Calculated properties

With DFT-HSE06, we obtain for UMgLi₃O₄N in #8 a wavenumber of the most intense infrared band (HSE06) of 552 cm^-1, a HSE06 I_IR of the most intense line of 4213 km/mol per formula unit, a total IR intensity per unit volume (HSE06) of 109.61 km/mol per Å³, a HSE06-calculated ratio of the strongest infrared line's strength to the summed strength of all lines of 38 % and a highest zone-centre vibrational wavenumber from HSE06, excluding the LO shift of 701 cm^-1.